Computed values

crystal & symmetry & system & functional & remark & result \\
\hline
Sr$_2$Pt$_4$In$_3$(101) slab & No. 64 & - & r2SCAN & - & work function 3.73 eV \\
SmAuSn & P63mc & electrons & r2SCAN+SOC & The undoped crystal's own electrons and holes change the coefficient by 10 μV/K or more up to 10²¹ per cm³ at 300 K, up to 10²¹ at 600 K and up to 10²¹ at 900 K, and the second set's often at heavier doping and lower temperature too. Those values hang on the overlap, and on giving electrons and holes the same relaxation time. r2SCAN can close a real gap. In the DFT code and without spin-orbit coupling, HSE06 gives these bands no gap & highest power factor over relaxation time (300 K) 9.3 ×10¹⁰ W/(m K² s); highest power factor over relaxation time (600 K) 19 ×10¹⁰ W/(m K² s); highest power factor over relaxation time (900 K) 22 ×10¹⁰ W/(m K² s) \\
Na$_4$CdP$_2$ & No. 166 & - & an independent-particle absorption spectrum (r2SCAN, shifted to HSE06's gap) & - & calculated height of the onset of absorption above the band gap 0.52 eV \\
YAuSnTe$_3$ & No. 11 & - & r2SCAN+rVV10 & - & electrons per atom (filled shells, Te 5s) 1.8; band centre from the valence band top (filled shells, Te 5s) -11.24 eV; electrons per atom (filled shells, Te 5p) 4.5; band centre from the valence band top (filled shells, Te 5p) -2.60 eV \\
Rb$_3$LaF$_6$ & No. 12 & - & r2SCAN & - & energy above hull 55 meV/atom; cohesive energy 4.64 eV/atom; density 3.72 g/cm³ \\
monolayer Bi2Te3 on NiSi2(111) & - & - & r2SCAN+rVV10 & - & unrelaxed work of separation 0.451 J/m²; spacing 2.721 Å; work function of the contact 4.643 eV; change of vacuum level on adding the sheet -0.253 eV \\
SrCoO$_6$Br & No. 149 & +1% uniaxial strain along [0001], other dimensions held & TASK & - & calculated smallest direct gap 1.571 eV \\
ZrPtCu$_4$ & No. 216 & - & r2SCAN+rVV10 & - & mean energy of a set of vacancies 1.54 eV \\